Simulation summary

LaMg2In (F-43m, no. 216) by DFT (r2SCAN) => bulk modulus 45 GPa
Nb7B2 (Pmmn, no. 59) by DFT (r2SCAN) => volume 15.1 Å³/atom
α-strontium metasilicate (C2/c, no. 15), strontium vacancy defect, site 4c at 0.25 0.25 0 by r²SCAN with HSE06 band edges (remark: further charges may be stable) => zero phonon line (electron capture at charge -1) 3.99 eV, relaxation energy (electron capture at charge -1) 1.37 eV, mean phonon energy (electron capture at charge -1) 79 meV, lower bound on the Huang Rhys factor (electron capture at charge -1) 17.2, classical barrier to nonradiative capture (electron capture at charge -1) 1.26 eV, emission peak if radiative (electron capture at charge -1) 2.63 eV
4H-carborundum by DFT (r2SCAN) => powder d 5.79 pm/V, largest d with pump and harmonic polarised alike 8.91 pm/V, Miller ratio 0.033 pm/V